We ran r2SCAN with spin–orbit coupling on rhombohedral Na6InF12 in R-3 and found that its magnetic anisotropy constant is -0.0018 MJ/m³, its magnetic anisotropy energy is -0.0005 meV per magnetic atom and its spin magnetisation is 0.13 T.
When orthorhombic NbCoP in Pnma is calculated with r2SCAN with spin–orbit coupling, the magnetic anisotropy constant is 0.50 MJ/m³, the magnetic anisotropy energy is 0.12 meV per magnetic atom, the magnetic anisotropy field is 5.3 T, the magnetic hardness parameter is 3.36, the bound on the energy product is 11 kJ/m³ and the spin magnetisation is 0.24 T.
We ran r2SCAN with spin–orbit coupling on tetragonal MoFe2ZnN in P4/mmm and found that its magnetic anisotropy constant is 2.00 MJ/m³ and its magnetic anisotropy energy is 0.37 meV per magnetic atom.
We ran r2SCAN with spin–orbit coupling on BaCrF4 in I4/mcm and found that its magnetic anisotropy constant is -0.32 MJ/m³, its magnetic anisotropy energy is -0.20 meV per magnetic atom and its spin magnetisation is 0.46 T.
When cubic TiVRu2 in Fm-3m is calculated with r2SCAN with spin–orbit coupling, the magnetic anisotropy constant is 0.62 MJ/m³ and the magnetic anisotropy energy is 0.21 meV per magnetic atom.
When tetragonal CrNi6In in P4/mmm is calculated with r2SCAN with spin–orbit coupling, the magnetic anisotropy constant is -0.21 MJ/m³, the magnetic anisotropy energy is -0.12 meV per magnetic atom and the spin magnetisation is 0.17 T.
When tetragonal CsMn2P2 in I4/mmm is calculated with r2SCAN with spin–orbit coupling, the magnetic anisotropy constant is 0.42 MJ/m³ and the magnetic anisotropy energy is 0.16 meV per magnetic atom.
When tetragonal AlCrSbO6 in P4_2nm is calculated with r2SCAN with spin–orbit coupling, the magnetic anisotropy constant is 0.068 MJ/m³ and the magnetic anisotropy energy is 0.038 meV per magnetic atom.
We ran r2SCAN with spin–orbit coupling on cubic LiGaCr4S8 in F-43m and found that its magnetic anisotropy constant is -0.049 MJ/m³ and its magnetic anisotropy energy is -0.019 meV per magnetic atom.
We ran r2SCAN with spin–orbit coupling on tetragonal CrMn6GaN2 in P4/mmm and found that its magnetic anisotropy constant is -0.36 MJ/m³, its magnetic anisotropy energy is -0.040 meV per magnetic atom and its spin magnetisation is 0.95 T.
We ran r2SCAN with spin–orbit coupling on hexagonal CrRh3 in P6_3/mmc and found that its magnetic anisotropy constant is 0.45 MJ/m³ and its magnetic anisotropy energy is 0.15 meV per magnetic atom.
We ran r2SCAN with spin–orbit coupling on tetragonal FePd6In in P4/mmm and found that its magnetic anisotropy constant is -0.23 MJ/m³, its magnetic anisotropy energy is -0.17 meV per magnetic atom and its spin magnetisation is 0.44 T.
When monoclinic Zr2FeGe in P2_1/m is calculated with r2SCAN with spin–orbit coupling, the magnetic anisotropy constant is 0.78 MJ/m³ and the magnetic anisotropy energy is 0.36 meV per magnetic atom.
We ran r2SCAN with spin–orbit coupling on MnRh6SiAs3 in P-6m2 and found that its magnetic anisotropy constant is 0.13 MJ/m³, its magnetic anisotropy energy is 0.13 meV per magnetic atom, its magnetic anisotropy field is 0.93 T, its magnetic hardness parameter is 1.17, its bound on the energy product is 23 kJ/m³ and its spin magnetisation is 0.34 T.
We ran r2SCAN with spin–orbit coupling on tetragonal Mn2Co2IrPtGa2 in P-4m2 and found that its magnetic anisotropy constant is -0.94 MJ/m³ and its spin magnetisation is 1.06 T.
We ran r2SCAN with spin–orbit coupling on tetragonal CoRh2Pt in I-4m2 and found that its magnetic anisotropy constant is 1.41 MJ/m³, its magnetic anisotropy energy is 0.48 meV per magnetic atom, its magnetic anisotropy field is 5.6 T, its magnetic hardness parameter is 2.12, its bound on the energy product is 79 kJ/m³ and its spin magnetisation is 0.63 T.